At the r2SCAN meta-GGA level, Y$_4$In$_2$O in I4/mmm, #139 shows a volume of the unit cell of 352.7 Å³ and a number of atoms in the cell of 14.
At the BEEF-vdW level, Ag2MoI4O14 in C2/c shows a cell volume of 1396 Å³ and a number of formula units Z of 4.
At the r2SCAN meta-GGA level, Li$_2$EuGeSeS$_3$ in Cm, #8 shows a unit-cell volume (16 atoms) of 341.3 Å³.
At the r2SCAN meta-GGA level, KTa$_3$O$_8$ in P2$_1$/c, #14 shows a cell volume of 625.0 Å³ and a number of formula units Z of 4.
According to SevenNet-0 (machine-learned potential), PbGe$_3$SSe$_3$ in R3m, #160 (remark: doubtful: it relaxed to a cell whose proportions differ from the given one's by over 8%) has a conventional cell volume (hexagonal axes) of 622.1 Å³ and a number of atoms in the cell of 24.
According to GGA-PBE, In$_4$AlGaAs$_6$ in C222, #21 has a unit cell volume (Z = 2) of 658.1 Å³.
At the PET-OMat-S+D3(BJ) (machine-learned potential) level, wurtzite ZnO in P6$_3$mc, #186 shows a unit cell volume of 48.53 Å³ and a number of atoms in the cell of 4.
At the GGA-PBEsol level, In$_2$Ga$_2$PSb$_3$ in P3m1, #156 shows a volume of the unit cell of 234.7 Å³ and a number of formula units Z of 1.
At the GGA-PBEsol level, SrLa3Ag2Zn2 in Cm shows a conventional cell volume (16 atoms) of 429.0 Å³ and a volume per atom of 26.81 Å³.
According to r2SCAN meta-GGA, Ca$_2$AcCu$_2$Si$_2$ in C2/m, #12 has a cell volume of 671.2 Å³ and a number of atoms in the cell of 28.
At the HSE06 hybrid DFT level, La$_3$Mg$_2$Be$_4$P$_3$N$_{12}$ in C2, #5 shows a unit-cell volume (Z = 2) of 533.3 Å³.
According to r2SCAN meta-GGA, Ruddlesden–Popper KLaTiO$_4$ has a unit cell volume (14 atoms) of 198.6 Å³.
According to r2SCAN meta-GGA, Ag3CuRh2O6 in C2/m has a conventional cell volume (24 atoms) of 298.1 Å³.
At the MACE-MPA-0 (machine-learned potential) level, TiMo$_4$ in C2/m, #12 shows a cell volume of 157.6 Å³ and a number of atoms in the cell of 10.
At the r2SCAN+rVV10 level, KGaSe$_2$ in C2/c, #15 shows a unit-cell volume (Z = 16) of 1789 Å³ and a volume per atom of 27.95 Å³.
According to HSE06 hybrid DFT, Ca$_3$Ga in P4/mmm, #123 has a conventional cell volume of 135.1 Å³ and a number of formula units Z of 1.
At the revPBE level, zinc-blende SiGe in F-43m shows a conventional cell volume of 177.8 Å³, a number of atoms in the cell of 8 and a volume per atom of 22.22 Å³.
According to r2SCAN+rVV10, Fe$_2$Cl$_5$ in C2/m, #12 has a cell volume of 621.3 Å³, a number of formula units Z of 4 and a volume per atom of 22.19 Å³.
According to PET-OMat-S (machine-learned potential), WNiAl in Cmmm (remark: doubtful: it relaxed to a cell whose proportions differ from the given one's by over 8%) has a volume of the conventional unit cell of 165.3 Å³ and a number of formula units Z of 4.
According to GGA-PBEsol, KTlCu$_4$Nb$_2$S$_8$ in Pm, #6 has a unit cell volume of 359.8 Å³ and a number of formula units Z of 1.
At the GGA-PBEsol level, W3MoCu2Ga10 in P4/mmm shows a unit cell volume of 230.3 Å³, a number of atoms in the cell of 16 and a volume per atom of 14.39 Å³.
At the r2SCAN meta-GGA level, Li2Lu2CO2 in R-3m shows a cell volume (hexagonal axes) of 243.6 Å³, a number of formula units Z of 3 and a volume per atom of 11.60 Å³.
According to PET-OMat-S (machine-learned potential), SrPb$_2$Te$_3$ in C2/m, #12 has a cell volume V of 436.6 Å³, a number of formula units Z of 2 and a volume per atom of 36.38 Å³.
According to optB88-vdW, Mo$_3$S$_5$Te in P3m1, #156 has a cell volume V (Z = 1) of 174.3 Å³ and a volume per atom of 19.36 Å³.
According to r2SCAN meta-GGA, Y$_2$Mn$_2$Ge$_2$C in C2/m, #12 has a unit cell volume (Z = 2) of 241.6 Å³ and a volume per atom of 17.26 Å³.
According to r2SCAN meta-GGA, AgMo$_6$S$_8$ Chevrel phase has a unit cell volume (hexagonal axes, 45 atoms) of 823.0 Å³.
According to HSE06 hybrid DFT, titanite-type CaAlTaO$_5$ has a volume of the conventional unit cell (32 atoms) of 405.1 Å³.
At the r2SCAN meta-GGA level, AlNbO3 in P-6m2 shows a volume of the unit cell (Z = 1) of 50.75 Å³.
According to GGA-PBEsol, TaWMo3 in I4mm has a volume of the conventional unit cell (10 atoms) of 158.0 Å³ and a volume per atom of 15.80 Å³.
At the r2SCAN+rVV10 level, InGa2AlSb4 in Pmn21 shows a unit cell volume of 481.4 Å³, a number of atoms in the cell of 16 and a volume per atom of 30.09 Å³.
At the DFT-LDA level, Y$_3$GaN$_2$ in P6$_3$/mmc, #194 shows a volume of the conventional unit cell (12 atoms) of 206.0 Å³.
According to r2SCAN+D4, 1T-GeI$_2$ has a unit-cell volume (Z = 1) of 108.7 Å³.